Simulation summary

Y3RhIr2Zn3 [P-62m]
functional: r²SCAN
permittivity at 633 nm (ε1): -2.0
permittivity at 633 nm (ε2): 21